First-principles data

Sc5Ge3 (space group P6_3/mcm) | r2SCAN meta-GGA | area fraction of {0001} facets in the Wulff shape 1.5 %